Computed values

tetragonal BaMg2LaNi [P4/mmm, No. 123]; PBEsol; density 4.526 g/cm3; average nearest-neighbor distance 2.799 Å; lattice parameter a 5.265 Å; c 5.075 Å; average Ni-site bond length (6 nearest neighbors) 2.601 Å
Pt(001)/NiGe(011); r2SCAN+rVV10; interfacial distance 1.52 Å
Sc6AgTe2 [Pnma]; r2SCAN; plasma energy 1.76 eV; square root of the mean-square Fermi velocity 1.84 ×10⁵ m/s; product of electrical resistivity ρ and carrier mean free path λ 32.8 ×10⁻¹⁶ Ω m²; lowest free-carrier plasma energy 0.80 eV; plasma frequency along the direction where it is highest 2.76 eV; resistivity scaling figure of merit ρλ for the best axis 14.2 ×10⁻¹⁶ Ω m²
hexagonal BaFe2Al9 [P6/mmm, No. 191]; r2SCAN; 5d-projected local density of states at the Fermi level per eV per barium atom 0.20; 3d-projected local density of states at the Fermi level per eV per iron atom 1.06; 3p-projected local density of states at the Fermi level per eV per aluminum atom 0.30
orthorhombic TiSnS3 [Pnma, No. 62]; r2SCAN+rVV10; per-axis rms displacement of Ti atoms from equilibrium at 298 K 0.121 Å; per-axis rms displacement of Sn atoms from equilibrium at 298 K 0.159 Å; per-axis rms displacement of S atoms from equilibrium at 298 K 0.108 Å
orthorhombic LaPd8Bi2 [Immm, No. 71]; r2SCAN; E_f -0.4 eV atom⁻¹
tetragonal W2Mn5SiB2 [P4/mbm, No. 127]; r2SCAN; electric field gradient Vzz at W 21.2 ×10²¹ V/m²; W-site field-gradient asymmetry parameter 0.50; electric field gradient Vzz at Si 0.56 ×10²¹ V/m²; Si-site field-gradient asymmetry parameter 0.00; electric field gradient Vzz at B -0.35 ×10²¹ V/m²; B-site field-gradient asymmetry parameter 0.03
Sr2NiSi2 [C2/m]; r2SCAN; optical reflectivity R at 450 nm 36 %; optical reflectivity R at 550 nm 39 %; optical reflectivity R at 633 nm 43 %; optical reflectivity R at 650 nm 43 %